LiB<sub>2</sub>AsO<sub>6</sub> in R-3, no. 148; r²SCAN; unit cell volume (hexagonal axes): 260.4 Å³; number of atoms in the cell: 30
CuAlO<sub>2</sub> in I-42d, no. 122; r²SCAN; unit cell volume (16 atoms): 175.0 Å³; volume per atom: 10.94 Å³
Na<sub>3</sub>CuBr<sub>4</sub> in P-43m, no. 215; r²SCAN; unit cell volume: 249.9 Å³; number of formula units Z: 1
TmScO<sub>3</sub> in R-3, no. 148; r²SCAN; unit cell volume (hexagonal axes, 30 atoms): 379.2 Å³